First-principles data

At the r2SCAN+rVV10 with HSE06 band edges level, the RbAu(110) (Pm-3m)/MgF₂(100) (P4₂/mnm) heterojunction shows a VBM of the film relative to the substrate of 7.79 eV and a CBM of the film relative to the substrate of -1.66 eV.
At the rev-vdW-DF2 level, Hf1 S3 Se5 Zr3 (Cm, No. 8) (under 2 GPa pressure) shows an average volume per atom of 22.9 A^3/atom.
According to r2SCAN + spin-orbit coupling, Co3 Sc2 Si1 (R-3m, No. 166) has a μ_orb of Co (spins ∥ c) of 0.054 μB and a m_orb(Co) for M ∥ a of 0.055 μB.
At the r2SCAN+U level, Cr1 F6 W1 (R-3, No. 148) (at T = 600 K) shows a phonon thermal conductivity (κ_ph) of 4.3 W/m-K, a lattice thermal conductivity without isotope scattering of 4.3 W/m-K, a κ_L at 100 nm grain size of 3.5 W/m-K, a thermal diffusivity of the lattice of 1.4 mm²/s, a constant-volume heat capacity of 3.03 MJ/(m³ K) and a C_v-weighted anharmonic phonon linewidth as % of frequency of 5.1.
At the r2SCAN+rVV10 level, a Ge2 Te3(10-10) slab (P-31m, No. 162) (terminated by 2 Te, with Ge beneath) shows a surface energy per unit area of 0.34 J/m2.
At the r2SCAN+rVV10 level, Cl6 K1 Nb1 Rb1 (P-31c, No. 163) shows a formation energy relative to the convex hull of 74 meV/atom, an E_coh of 3.73 eV/atom and a density of 2.47 g/cm3.
At the DFT (r2SCAN) level, N1 O2 Sr1 Ta1 (I4cm, No. 108) shows a CBM effective mass of 0.56 m₀.
According to DFT (r2SCAN), Ag1 Mg1 Sc2 (P4/mmm, No. 123) has an interband part of Im ε(ω) at a photon energy of 0.5 eV of 90, an interband part of Im ε(ω) at a photon energy of 0.75 eV of 50, an interband part of Im ε(ω) at a photon energy of 1 eV of 26, an interband part of Im ε(ω) at a photon energy of 1.25 eV of 20, an interband part of Im ε(ω) at a photon energy of 1.5 eV of 16 and an interband part of Im ε(ω) at a photon energy of 2 eV of 13.
According to DFT (r2SCAN), Mg4Au3As (R-3m) has an absorption cross section per particle volume (C_abs/V) for a small sphere immersed in water, 400 to 700 nm of 17 μm²/μm³ and an absorption cross section per particle volume (C_abs/V) for a small sphere immersed in water, 700 to 1350 nm of 2.4 μm²/μm³.
At the DFT (r2SCAN) level, recoil-free γ-ray resonance absorption by ruthenium-99 in Hf1 Mn1 Ru1 Zr1 (P4mm, No. 99) shows a Ru isomer shift relative to Ru metal of -0.01 mm/s, a ruthenium nuclear quadrupole coupling e²Qq of 0.12 mm/s, a principal component of the electric field gradient at the ruthenium site of 1.58 ×10²¹ V/m² and an EFG asymmetry (Ru) of 0.00.
At the hybrid DFT (HSE06) level, dipotassium molybdate (C2/m, No. 12) shows a calculated bandgap of 5.88 eV.
According to DFT (PBEsol), Mg2 Pd2 Sc1 (P-3m1, No. 164) has a DOS within ~0.2 eV of E_F of 0.551 states/eV per atom, a G_Hill of 31.90 GPa, an E_VRH of 84.81 GPa, an elastic modulus C11 of 129.0 GPa, an elastic modulus C12 of 68.09 GPa and an elastic modulus C13 of 56.50 GPa.
According to r2SCAN+D4, Sb incorporated on the Si sublattice (SbSi) in orthorhombic barium orthosilicate (Pnma, No. 62) (1 in every 4 substituted) (remark: doubtful: it includes the strain energy of another functional's geometry) has an energy of substitution of 6.94 eV.
At the DFT (LDA) level, Ba3GeO5 (P-43m) shows a CBM effective mass of 0.38 m₀.
According to DFT (r2SCAN), the 193Ir Mössbauer spectrum of Sr2Ca2IrO6 (C2) has an Ir isomer shift relative to Ir metal of -0.81 mm/s.
According to DFT (r2SCAN), Co1 Fe2 Sn1 (F-43m, No. 216) has an average partial charge on iron by Bader partitioning of 0.09 e, an average partial charge on cobalt by Bader partitioning of -0.31 e and an average partial charge on tin by Bader partitioning of 0.12 e.